Compound  Symmetry  Functional  Self-trapping energy for holes [eV]  Hole polaron level above the VBM [eV]
K5P3O10  #15  r²SCAN+rVV10  0.991  2.31